- monoclinic Ir5 La12 Pt2 in C2/m: r²SCAN E_hull 77 meV/atom, cohesive energy 5.69 eV atom⁻¹, DOS at the Fermi level 0.78 per eV per atom, unrenormalized Sommerfeld coefficient γ0 34.8 mJ/(mol K²), mass density 8.46 g/cm3, ΔEf with SOC -0.704 eV atom⁻¹
- triclinic S24 Ta14 Zn3 in P1: r²SCAN E_hull 3 meV/atom, cohesive energy 5.73 eV atom⁻¹, DOS at the Fermi level 0.05 per eV per atom, unrenormalized Sommerfeld coefficient γ0 4.5 mJ/(mol K²), mass density 7.79 g/cm3, ΔEf with SOC -1.172 eV atom⁻¹
- monoclinic Rh1 Ru1 V2 in C2/m: r²SCAN E_hull 5 meV/atom, cohesive energy 5.65 eV atom⁻¹, DOS at the Fermi level 0.44 per eV per atom, unrenormalized Sommerfeld coefficient γ0 4.20 mJ/(mol K²), mass density 9.43 g/cm3
- monoclinic Fe1 Mg1 Y3 in C2/m: r²SCAN E_hull 81 meV/atom, cohesive energy 3.72 eV atom⁻¹, DOS at the Fermi level 0.81 per eV per atom, unrenormalized Sommerfeld coefficient γ0 9.50 mJ/(mol K²), mass density 4.22 g/cm3
- Ti2W2Mn in I4/mmm: r²SCAN E_hull 39 meV/atom, cohesive energy 5.76 eV atom⁻¹, DOS at the Fermi level 0.99 per eV per atom, unrenormalized Sommerfeld coefficient γ0 11.60 mJ/(mol K²), mass density 11.09 g/cm3, ΔEf with SOC -0.042 eV atom⁻¹
- tetragonal Au1 V4 in I4/m: PBEsol+DMFT electronic heat capacity coefficient 18.450 mJ/(mol K²)
- orthorhombic Ge2 Ni3 in Pnma: r²SCAN E_hull 0.0 meV/atom, cohesive energy 4.61 eV atom⁻¹, DOS at the Fermi level 0.56 per eV per atom, unrenormalized Sommerfeld coefficient γ0 6.65 mJ/(mol K²), mass density 8.54 g/cm3
- AgAlSeTe in I212121: PET-OMAD-S (machine-learned potential) wavenumber of the lowest-lying optical phonon at the Brillouin zone centre (negative if imaginary) 19.16 cm-1, mean linear thermal expansivity at 300 K 3.764 ppm/K, Grüneisen parameter at 300 K 0.398, constant-pressure heat capacity at 300 K 93.80 J/(mol K), entropy (298.15 K) 162.80 J/(mol K)
- Sc2Fe3Al in P63/mmc: r²SCAN E_hull 10 meV/atom, cohesive energy 4.53 eV atom⁻¹, DOS at the Fermi level 0.67 per eV per atom, unrenormalized Sommerfeld coefficient γ0 9.48 mJ/(mol K²), mass density 5.15 g/cm3
- hexagonal Co1 In3 Lu8 in P63mc: r²SCAN E_hull 0.0 meV/atom, cohesive energy 4.28 eV atom⁻¹, DOS at the Fermi level 0.14 per eV per atom, unrenormalized Sommerfeld coefficient γ0 4.1 mJ/(mol K²), mass density 10 g/cm3
- Heusler TiFe2Al: PBEsol+DMFT electronic heat capacity coefficient 20.244 mJ/(mol K²)
- orthorhombic Ge2 La1 Tc4 in Cmmm: r²SCAN E_hull 0.0 meV/atom, cohesive energy 5.71 eV atom⁻¹, DOS at the Fermi level 0.52 per eV per atom, unrenormalized Sommerfeld coefficient γ0 8.68 mJ/(mol K²), mass density 8.96 g/cm3
- monoclinic Au2 Cu1 La1 in C2/c: r²SCAN E_hull 65 meV/atom, cohesive energy 4.27 eV atom⁻¹, DOS at the Fermi level 0.57 per eV per atom, unrenormalized Sommerfeld coefficient γ0 5.40 mJ/(mol K²), mass density 11.9 g/cm3, ΔEf with SOC -0.608 eV atom⁻¹
- orthorhombic Al9 Ca3 Cu2 in Immm: r²SCAN E_hull 65 meV/atom, cohesive energy 3.59 eV atom⁻¹, DOS at the Fermi level 0.32 per eV per atom, unrenormalized Sommerfeld coefficient γ0 10.4 mJ/(mol K²), mass density 3.04 g/cm3
- tetragonal In1 Rh2 Sn1 in P4/mmm: r²SCAN E_hull 83 meV/atom, cohesive energy 4.55 eV atom⁻¹, DOS at the Fermi level 0.44 per eV per atom, unrenormalized Sommerfeld coefficient γ0 4.20 mJ/(mol K²), mass density 10.94 g/cm3, ΔEf with SOC -0.415 eV atom⁻¹
- tetragonal Ba16 O32 V1 Zr7 in P4/mmm: harmonic phonons (r2SCAN, with PBEsol+U's Born charges) ratio of upper to lower edge energy of the lowest-energy phonon gap with the r2SCAN meta-GGA (taken as 1 if gapless) 1.03, zero-point vibrational energy (ZPVE) from the r2SCAN meta-GGA 47.5 meV/atom, vib. entropy (298 K, r2SCAN) 1546 J/(mol K), constant-volume heat capacity at 298 K (r2SCAN, harmonic approximation) 1198 J/(mol K)
- hexagonal Cr6 Hf1 P4 in P-6m2: PBEsol+DMFT electronic heat capacity coefficient 35.08 mJ/(mol K²)
- a-Ta0.46Ti0.31Pb0.23O2: r2SCAN+rVV10 (remark: a learned potential made the glass) lattice vibrational entropy at 300 K 2.67 k_B per atom, ZPVE 67.2 meV/atom
- tetragonal ordered SrTe0.8Se0.2 in I4/mmm: r2SCAN+rVV10 phonon entropy at 50 K 14.6 J/(mol K), phonon entropy at 100 K 38.8 J/(mol K), phonon entropy at 200 K 70.0 J/(mol K), phonon entropy at 298 K 89.2 J/(mol K), phonon entropy at 600 K 123.8 J/(mol K), phonon entropy at 1000 K 149.2 J/(mol K)
- Mn6SiB2 in Immm: r2SCAN+DMFT at 600 K with a fixed double counting proportion of states on the magnetic ions at the poorer edge of the DMFT band gap, defined as 0 if the gap is absent or set by a broad band 0.00 %, electronic heat capacity coefficient by DMFT 66.6 mJ/(mol K²)
- monoclinic Ag3 Ga2 Sr1 in C2/m: r²SCAN E_hull 61 meV/atom, cohesive energy 2.92 eV atom⁻¹, DOS at the Fermi level 0.42 per eV per atom, unrenormalized Sommerfeld coefficient γ0 6.00 mJ/(mol K²), mass density 7.12 g/cm3
- YMg4Ga2 in Cmmm: r²SCAN E_hull 28 meV/atom, cohesive energy 2.68 eV atom⁻¹, DOS at the Fermi level 0.37 per eV per atom, unrenormalized Sommerfeld coefficient γ0 6.09 mJ/(mol K²), mass density 3.58 g/cm3
- orthorhombic As1 K1 S5 Sn1 in Pbam: r2SCAN+rVV10 phonon entropy at 50 K 39.2 J/(mol K), phonon entropy at 100 K 97.6 J/(mol K), phonon entropy at 200 K 195.2 J/(mol K), phonon entropy at 298 K 264.0 J/(mol K), phonon entropy at 600 K 396.8 J/(mol K), phonon entropy at 1000 K 496.8 J/(mol K)
- hexagonal Ba1 Mg5 in P6/mmm: r²SCAN E_hull 7 meV/atom, cohesive energy 1.84 eV atom⁻¹, DOS at the Fermi level 0.56 per eV per atom, unrenormalized Sommerfeld coefficient γ0 7.98 mJ/(mol K²), mass density 2.45 g/cm3
- rhombohedral Se8 Sn4 Sr1 in R-3m: r2SCAN+rVV10 phonon entropy at 50 K 91 J/(mol K), phonon entropy at 100 K 231 J/(mol K), phonon entropy at 200 K 426 J/(mol K), phonon entropy at 298 K 550 J/(mol K), phonon entropy at 600 K 774 J/(mol K), phonon entropy at 1000 K 937 J/(mol K)
- hexagonal Y2Co17: r²SCAN E_hull 2 meV/atom, cohesive energy 4.73 eV atom⁻¹, DOS at the Fermi level 0.90 per eV per atom, unrenormalized Sommerfeld coefficient γ0 40.1 mJ/(mol K²), mass density 8.22 g/cm3; vs experiment: density = 8.003 g/cm³ (Th2Ni17 type, X-ray density)
- UTcC2 in Pnma: r2SCAN, quasi-harmonic to first order, at constant pressure, with the electrons' part, if any r2SCAN isobaric heat capacity at 300 K 82.4 J/(mol K)
- chalcopyrite BeGeN2: r²SCAN Cv (T = 50 K) 2.8 J/(mol K), Cv (T = 100 K) 12.8 J/(mol K), Cv (T = 200 K) 37.2 J/(mol K), Cv (T = 298 K) 58.0 J/(mol K), Cv (T = 600 K) 85.2 J/(mol K), Cv (T = 1000 K) 94.0 J/(mol K)
- VWRuPt in Pmmm: r²SCAN E_hull 84 meV/atom, cohesive energy 6.44 eV atom⁻¹, DOS at the Fermi level 0.69 per eV per atom, unrenormalized Sommerfeld coefficient γ0 6.52 mJ/(mol K²), mass density 15.39 g/cm3, ΔEf with SOC -0.278 eV atom⁻¹
- monoclinic Mg1 Na2 O8 P2 Sr1 in C2/c: r²SCAN Cv (T = 50 K) 42 J/(mol K), Cv (T = 100 K) 116 J/(mol K), Cv (T = 200 K) 200 J/(mol K), Cv (T = 298 K) 246 J/(mol K), Cv (T = 600 K) 309 J/(mol K), Cv (T = 1000 K) 333 J/(mol K)
- hexagonal Cu2 Sb3 U3 in P63/mmc: r²SCAN cohesive energy 4.49 eV atom⁻¹, DOS at the Fermi level 0.35 per eV per atom, unrenormalized Sommerfeld coefficient γ0 6.56 mJ/(mol K²), mass density 9.86 g/cm3, ΔEf with SOC -0.497 eV atom⁻¹
- CuScSnS4 in Imma: r²SCAN phonon entropy at 50 K 18.9 J/(mol K), phonon entropy at 100 K 63.0 J/(mol K), phonon entropy at 200 K 145.6 J/(mol K), phonon entropy at 298 K 205.8 J/(mol K), phonon entropy at 600 K 322.0 J/(mol K), phonon entropy at 1000 K 409.5 J/(mol K)